Calculated properties

Os2O3Cl2 (Pmmm)
functional: r2SCAN meta-GGA
unit cell volume (Z = 1): 146.9 Å³
volume per atom: 20.98 Å³

NbSSe (P-6m2)
functional: PBE+D3(BJ)
volume of the conventional unit cell: 119.3 Å³
number of atoms in the cell: 6
volume per atom: 19.88 Å³

tetragonal Nb2LaKO6 (P4/mmm, No. 123)
functional: DFT (PBEsol)
volume of the unit cell: 129.0 Å³
number of formula units Z: 1
volume per atom: 12.90 Å³

rhombohedral In2Au3Pd3 (R-3m, No. 166)
functional: DFT (PBE)
unit-cell volume (hexagonal axes, 24 atoms): 427.0 Å³
volume per atom: 17.79 Å³

tetragonal Pd4Y4Lu3 (P4/mbm, No. 127)
functional: r2SCAN meta-GGA
unit-cell volume: 532.2 Å³
number of atoms in the cell: 22

cubic Al3Rh (Pm-3m, No. 221)
functional: DFT (PBE)
volume of the unit cell (Z = 1): 58.15 Å³

USn3 (Pm-3m)
functional: PBEsol+U
remark: not the ground state
cell volume: 93.69 Å³
number of formula units Z: 1

titanium tin carbide MAX phase
functional: r2SCAN meta-GGA
unit cell volume (8 atoms): 119.4 Å³

orthorhombic PbLi2SSe2 (Cmc21, No. 36)
functional: optB88-vdW
cell volume V: 623.0 Å³
number of atoms in the cell: 24
volume per atom: 25.96 Å³

monoclinic Mo4ZrHfO16 (Pm, No. 6)
functional: DFT (PBEsol)
unit-cell volume (22 atoms): 393.2 Å³

Hf2ON2 (P1)
functional: r2SCAN meta-GGA
unit cell volume: 235.8 Å³
number of formula units Z: 4

rutile chromium(IV) oxide
functional: r2SCAN meta-GGA
unit cell volume (6 atoms): 56.46 Å³

hexagonal Ni3Ta4 (P6/mmm, No. 191)
functional: MACE-MPA-0 (machine-learned potential)
cell volume V (7 atoms): 104.3 Å³

rhombohedral Al3Ga4NP6 (R3m, No. 160)
functional: PET-MAD-S 1.6 (machine-learned potential)
conventional cell volume (hexagonal axes, Z = 3): 792.3 Å³

trigonal AlGaAsSb (P3m1, No. 156)
functional: PET-OMAD-S (machine-learned potential)
cell volume V (4 atoms): 102.4 Å³

MgCoO2 (P4/mmm)
functional: r²SCAN+U+rVV10
cell volume V (4 atoms): 37.64 Å³
volume per atom: 9.410 Å³

tetragonal Co6WTa (P4/mmm, No. 123)
functional: SCAN
remark: doubtful
cell volume: 91.46 Å³
number of formula units Z: 1

wurtzite zinc telluride
functional: r2SCAN meta-GGA
conventional cell volume (Z = 2): 114.4 Å³

orthorhombic SnCaO2 (Pmmn, No. 59)
functional: HSE06 hybrid DFT
volume of the unit cell (Z = 2): 154.4 Å³

tetragonal SiB2O5 (P-421m, No. 113)
functional: DFT (PBEsol)
unit cell volume: 273.1 Å³
number of formula units Z: 2
volume per atom: 17.07 Å³

hexagonal CaBaP2 (P-6m2, No. 187)
functional: MACE-MPA-0 (machine-learned potential)
volume of the conventional unit cell: 115.0 Å³
number of formula units Z: 1

CoCu2Au3In6 (P2/m)
functional: DFT (PBEsol)
volume of the conventional unit cell (Z = 1): 242.3 Å³

rhombohedral Sn2GeSi (R3m, No. 160)
functional: DFT (PBEsol)
unit-cell volume (hexagonal axes): 333.6 Å³
number of formula units Z: 3

monoclinic Bi3SbSe2Te4 (Pm, No. 6)
functional: MACE-MPA-0+D3(BJ) (machine-learned potential)
cell volume (10 atoms): 316.0 Å³

Ti2FeCo9 (P4/mmm)
functional: PET-OMat-S (machine-learned potential)
unit cell volume (Z = 1): 136.3 Å³

orthorhombic Sn2Pb8SeS5Te4 (Amm2, No. 38)
functional: r2SCAN meta-GGA
unit cell volume: 1216 Å³
number of atoms in the cell: 40
volume per atom: 30.39 Å³

LaYO3 (P-6m2)
functional: DFT (PBE)
unit cell volume (5 atoms): 104.9 Å³

Ca6HfSe5S3 (Fmm2)
functional: DFT (PBEsol)
cell volume V (Z = 4): 1517 Å³
volume per atom: 25.29 Å³

orthorhombic CuPdTi (Pnma, No. 62)
functional: r2SCAN meta-GGA
unit cell volume (12 atoms): 170.4 Å³

tetragonal ZnCuPb2O4 (P4/mmm, No. 123)
functional: r2SCAN meta-GGA
volume of the conventional unit cell: 126.1 Å³
number of atoms in the cell: 8
volume per atom: 15.77 Å³

trigonal Mg2BaSb2 (P-3m1, No. 164)
functional: r2SCAN meta-GGA
cell volume V: 162.8 Å³
number of formula units Z: 1

tetragonal AcI3 (actinium(III) iodide) (I4/m, No. 87)
functional: r2SCAN meta-GGA
unit cell volume: 1693 Å³
number of atoms in the cell: 32